Formula; Symmetry; Theory; Shear modulus [GPa]; Young's modulus [GPa]; Poisson ratio; Density [g/cm³]; Hydrostatic bulk modulus [GPa]; Universal anisotropy index; experiment
H2S; Pbcm, no. 57; r²SCAN+rVV10; 4.4; 11.2; 0.28; 1.34; 8.4; 4.6; H2S (phase not stated): density = 1.217 g/cm³ (78 K)